When a cubic RbGeI3(100)/monoclinic Ga4GeO8(001) heterostructure is calculated with r2SCAN+rVV10 with HSE06 band edges, the conduction offset (film less substrate) is 1.04 eV.